Calculated properties

Pd₂Pt₄Cu in C2/m, #12 by r²SCAN -> bare plasma frequency ωpl 4.11 eV, root-mean-square Fermi velocity 2.76 ×10⁵ m/s, resistivity–mean free path product (ρλ) 10.0 ×10⁻¹⁶ Ω m², plasma frequency along the direction where it is lowest 3.63 eV, Drude plasma energy (maximum over directions) 4.43 eV, ρλ product along the best axis 8.84 ×10⁻¹⁶ Ω m²
La₂CuAg₃Sn₄ in P4̄m2, #115 by r²SCAN -> bare plasma frequency ωpl 4.23 eV, root-mean-square Fermi velocity 6.47 ×10⁵ m/s, resistivity–mean free path product (ρλ) 19.1 ×10⁻¹⁶ Ω m², plasma frequency along the direction where it is lowest 3.17 eV, Drude plasma energy (maximum over directions) 4.68 eV, ρλ product along the best axis 15.9 ×10⁻¹⁶ Ω m²
GaV₂S₄ in Imm2, #44 by r²SCAN -> bare plasma frequency ωpl 0.66 eV, root-mean-square Fermi velocity 1.30 ×10⁵ m/s, resistivity–mean free path product (ρλ) 168 ×10⁻¹⁶ Ω m², plasma frequency along the direction where it is lowest 0.55 eV, Drude plasma energy (maximum over directions) 0.83 eV, ρλ product along the best axis 117 ×10⁻¹⁶ Ω m²
Ca₃GaAlSn₂ in Imm2, #44 by r²SCAN -> bare plasma frequency ωpl 2.62 eV, root-mean-square Fermi velocity 5.30 ×10⁵ m/s, resistivity–mean free path product (ρλ) 39.6 ×10⁻¹⁶ Ω m², plasma frequency along the direction where it is lowest 1.25 eV, Drude plasma energy (maximum over directions) 3.09 eV, ρλ product along the best axis 25.5 ×10⁻¹⁶ Ω m²
MgCu₄Ge₂ in R3̄m, #166 by r²SCAN -> bare plasma frequency ωpl 6.04 eV, root-mean-square Fermi velocity 8.11 ×10⁵ m/s, resistivity–mean free path product (ρλ) 11.5 ×10⁻¹⁶ Ω m², plasma frequency along the direction where it is lowest 4.26 eV, Drude plasma energy (maximum over directions) 6.76 eV, ρλ product along the best axis 9.54 ×10⁻¹⁶ Ω m²
Hf2TiNi3PdAs4 in Pm by r²SCAN -> bare plasma frequency ωpl 0.89 eV, root-mean-square Fermi velocity 1.96 ×10⁵ m/s, resistivity–mean free path product (ρλ) 130 ×10⁻¹⁶ Ω m², plasma frequency along the direction where it is lowest 0.48 eV, Drude plasma energy (maximum over directions) 1.17 eV, ρλ product along the best axis 73.8 ×10⁻¹⁶ Ω m²
BaAg₆Sn₂ in P4/mmm, #123 by r²SCAN -> bare plasma frequency ωpl 4.79 eV, root-mean-square Fermi velocity 8.38 ×10⁵ m/s, resistivity–mean free path product (ρλ) 18.7 ×10⁻¹⁶ Ω m², plasma frequency along the direction where it is lowest 4.78 eV, Drude plasma energy (maximum over directions) 4.80 eV, ρλ product along the best axis 17.9 ×10⁻¹⁶ Ω m²
La₄Pd₃Bi₈ in P4̄m2, #115 by r2SCAN+rVV10 -> bare plasma frequency ωpl 3.56 eV, root-mean-square Fermi velocity 4.68 ×10⁵ m/s, resistivity–mean free path product (ρλ) 20.6 ×10⁻¹⁶ Ω m², plasma frequency along the direction where it is lowest 1.44 eV, Drude plasma energy (maximum over directions) 4.23 eV, ρλ product along the best axis 14.7 ×10⁻¹⁶ Ω m²
Zr₅Ni₂Ir in I4/mcm, #140 by r²SCAN -> bare plasma frequency ωpl 2.10 eV, root-mean-square Fermi velocity 1.71 ×10⁵ m/s, resistivity–mean free path product (ρλ) 21.0 ×10⁻¹⁶ Ω m², plasma frequency along the direction where it is lowest 1.79 eV, Drude plasma energy (maximum over directions) 2.24 eV, ρλ product along the best axis 19.0 ×10⁻¹⁶ Ω m²
ordered Hf₀.₈Zr₀.₂Zn in P4/mmm, #123 by r²SCAN -> bare plasma frequency ωpl 2.41 eV, root-mean-square Fermi velocity 4.34 ×10⁵ m/s, resistivity–mean free path product (ρλ) 38.4 ×10⁻¹⁶ Ω m², plasma frequency along the direction where it is lowest 2.28 eV, Drude plasma energy (maximum over directions) 2.46 eV, ρλ product along the best axis 37.3 ×10⁻¹⁶ Ω m²
La₆Al₃Se₁₄ in P3, #143 by r2SCAN+rVV10 -> bare plasma frequency ωpl 1.05 eV, root-mean-square Fermi velocity 1.80 ×10⁵ m/s, resistivity–mean free path product (ρλ) 87.4 ×10⁻¹⁶ Ω m², plasma frequency along the direction where it is lowest 0.85 eV, Drude plasma energy (maximum over directions) 1.36 eV, ρλ product along the best axis 52.9 ×10⁻¹⁶ Ω m²
AuS in C2/c, #15 by r²SCAN -> bare plasma frequency ωpl 4.57 eV, root-mean-square Fermi velocity 7.75 ×10⁵ m/s, resistivity–mean free path product (ρλ) 19.2 ×10⁻¹⁶ Ω m², plasma frequency along the direction where it is lowest 1.83 eV, Drude plasma energy (maximum over directions) 7.39 eV, ρλ product along the best axis 7.62 ×10⁻¹⁶ Ω m²